rhombohedral Nb<sub>2</sub>W<sub>7</sub>C<sub>8</sub>O<sub>2</sub> (R3m); r2SCAN meta-GGA (remark: the magnetic order is undecided); net magnetic moment 0.00 μB/formula unit
La2PbSb4 (P-4m2); r²SCAN+rVV10; net magnetic moment 0.00 μB/formula unit
triclinic CoGa<sub>2</sub>SSe<sub>3</sub> (P1); PBEsol+SOC (remark: not the ground state); net magnetic moment 3.00 μB/formula unit
AlSe (P63/mmc); optB86b-vdW; net magnetic moment 0.00 μB/formula unit
NiZnAl2 (Pnma); r2SCAN meta-GGA; net magnetic moment 0.00 μB/formula unit
Tl2GeF6 (P-3m1); r²SCAN+rVV10; net magnetic moment 0.00 μB/formula unit
orthorhombic platinum iridium oxide PtIrO<sub>4</sub> (Cmmm); r2SCAN meta-GGA (remark: the magnetic order is undecided); net magnetic moment 0.00 μB/formula unit
Cr2MoCo (Fm-3m); DFT (PBEsol) (remark: doubtful: a reported test of magnetic order or of stability may not show what is said of it; another spin order may be lower); net magnetic moment 2.94 μB/formula unit
tetragonal intermetallic LaAu<sub>2</sub>Ga<sub>2</sub> (P4/nmm); r2SCAN meta-GGA; net magnetic moment 0.00 μB/formula unit
spinel CuCr<sub>2</sub>Se<sub>4</sub>; r2SCAN meta-GGA; net magnetic moment 5.26 μB/formula unit
cubic intermetallic Y<sub>4</sub>Sn<sub>3</sub> (I-43d); r2SCAN meta-GGA; net magnetic moment 0.00 μB/formula unit
rock-salt CrN; WC+SOC (remark: not the ground state); net magnetic moment 2.36 μB/formula unit
trigonal magnesium silver aluminum antimonide MgAgAlSb<sub>2</sub> (P3m1); r2SCAN meta-GGA; net magnetic moment 0.00 μB/formula unit
rhombohedral Hf<sub>3</sub>H<sub>2</sub>S<sub>2</sub> (R-3m); DFT (PBEsol); net magnetic moment 0.00 μB/formula unit
inverse perovskite LiSrH<sub>3</sub> (Pm-3m); r2SCAN meta-GGA; net magnetic moment 0.00 μB/formula unit
monoclinic intermetallic NiPt<sub>2</sub> (C2/m); r2SCAN meta-GGA; net magnetic moment 0.00 μB/formula unit
orthorhombic sodium iron cobalt arsenide NaFeCoAs<sub>2</sub> (Pmmn); r2SCAN meta-GGA; net magnetic moment 0.00 μB/formula unit
tetragonal CaCo<sub>2</sub>B<sub>2</sub>N (I4/mmm); HSE06 hybrid DFT (remark: doubtful: the cell isn't fully relaxed; other calculations of this phase find no net moment); net magnetic moment 3.36 μB/formula unit
orthorhombic barium cadmium phosphide Ba<sub>2</sub>CdP<sub>2</sub> (Cmc2<sub>1</sub>); DFT (PBE); net magnetic moment 0.00 μB/formula unit
TiC10 (Cmmm); r2SCAN meta-GGA; net magnetic moment 0.00 μB/formula unit
orthorhombic NiSbAsO<sub>4</sub> (Pbam); r²SCAN+U; net magnetic moment 0.00 μB/formula unit
rhombohedral cesium zinc tungsten oxide Cs<sub>4</sub>Zn<sub>5</sub>W<sub>6</sub>O<sub>25</sub> (R3); r2SCAN meta-GGA; net magnetic moment 0.00 μB/formula unit
tetragonal LiCaSbS (P4/nmm); r2SCAN meta-GGA; net magnetic moment 0.00 μB/formula unit
ilmenite AgSbO<sub>3</sub> (R-3); r²SCAN+rVV10; net magnetic moment 0.00 μB/formula unit